Simulation summary

formula & symmetry & functional & result \\
\hline
alpha-Mg & - & r2SCAN & cell volume 45.17 Å³; number of atoms in the cell 2 \\
Zn$_{7}$O$_{6}$S & R3 & r2SCAN & unit cell volume (hexagonal axes, Z = 3) 531.7 Å³ \\
CdLa$_{3}$Y$_{2}$ & P4/mmm & PBEsol & volume of the unit cell (6 atoms) 190.1 Å³ \\
Ta$_{2}$N & R$\bar{3}$m & r2SCAN+rVV10 & cell volume V (hexagonal axes) 119.8 Å³; number of atoms in the cell 9 \\
Sr$_{2}$Tc$_{2}$Si$_{2}$C & C2/m & r2SCAN & volume of the unit cell 285.6 Å³; number of formula units Z 2 \\
RbCsAg$_{2}$Te$_{2}$ & C2/m & HSE06 & unit cell volume 440.7 Å³; number of formula units Z 2 \\
RbBaIrH$_{6}$ & F$\bar{4}$3m & r2SCAN & cell volume (Z = 4) 543.2 Å³ \\
Sn$_{2}$Ge$_{4}$Se$_{2}$TeS$_{3}$ & Cm & PBEsol & cell volume (24 atoms) 547.0 Å³ \\